Task: estimate the DFT-r2SCAN result for LaMg2NbN4 (Pmn21).
Answer: wavenumber of the most intense infrared band 639 1/cm, integrated IR intensity (strongest peak) 2598 km/mol, IR intensity summed over all modes 10048 km/mol and highest polar longitudinal optical phonon frequency 823 1/cm